compound; space group; case; theory; result
Ba2ScAlTe5; Cmc21; at 600 K; r²SCAN+rVV10; "lattice component of thermal conductivity (κ_l) 0.72 W/m-K; isotopically pure κ_ph 0.73 W/m-K; lattice thermal conductivity at a crystallite size of 100 nm 0.64 W/m-K; lattice thermal diffusivity 0.61 mm²/s; C_V 1.19 MJ/(m³ K); specific-heat-weighted anharmonic phonon linewidth in percent of frequency 3.9"
PtCu2; I41/amd; -; r2SCAN; "shortest Pt–Cu distance 2.58 Å; Cu–Cu nearest-neighbor distance 2.61 Å"
Ba2ReO5; Pnma; -; r2SCAN; "root-mean-square displacement of Ba along one axis at 0 K 0.038 Å; root-mean-square displacement of Re along one axis at 0 K 0.028 Å; root-mean-square displacement of O along one axis at 0 K 0.063 Å"
Y3SnCN; P-3m1; -; r2SCAN; "abs(C_Q) for N 0.075 MHz; frequency of the uppermost N NQR line 0.056 MHz"
Rh2O3(III)-type In2O3; -; at 300 kelvin; r2SCAN; "50% thermal conductivity accumulation frequency 61 cm^-1; 90% thermal conductivity accumulation frequency 152 cm^-1"
rhombohedral TlHF2; R-3m, rhombohedral; -1% axial strain in the [0001] direction; PBEsol; "lowest q = 0 optical phonon frequency ν_opt (minus sign if imaginary) 76.35 cm^-1; mean clamped-ion dielectric constant 2.463; static refractive index n(0) averaged over directions 1.569; optical anisotropy Δn (n_e − n_o) -0.032"
FeV2O4; Fd-3m; -; r²SCAN+U+rVV10; "energy gain ΔE of the lowest spin order identified, collinear or noncollinear, vs. the candidate's own order 5.4 meV per magnetic atom; stabilisation energy of non-collinear magnetic order at fixed crystal structure 3.9 meV per magnetic atom; angle between the nearest non-collinear spins 114 deg; energy gain of noncollinear order over the lowest collinear state 5.4 meV per magnetic atom; energy lowering from the most stable planar or collinear to a non-coplanar spin structure 0.0 meV per magnetic atom; stabilization energy of the lowest collinear or noncollinear state relative to the ferromagnet 51 meV per magnetic atom"
rhombohedral ordered AlP0.5As0.5; R3m, rhombohedral; -; HSE06; formation energy from the elements -0.7 eV/atom
hexagonal UCuSn; P63/mmc, hexagonal; -; r2SCAN; incompressibility 77 GPa
tetragonal Ca2Cu4AlGe3; P-4m2, tetragonal; -; r2SCAN; "Ca 3d PDOS at E_F (states/eV/Ca atom) 0.32; Cu 3d PDOS at E_F (states/eV/Cu atom) 0.13; Al 3p PDOS at E_F (states/eV/Al atom) 0.34; Ge 4s PDOS at E_F (states/eV/Ge atom) 0.034; Ge 4p PDOS at E_F (states/eV/Ge atom) 0.51"
monoclinic C6H8N2O2Te; P21/c, monoclinic; -; rVV10; cell volume per atom 10 Å³/atom
orthorhombic Ca2In2O5; Ima2, orthorhombic; -; r²SCAN + SOC; intrinsic σ/τ at 900 K 0.00051 ×10¹⁸ per Ω m s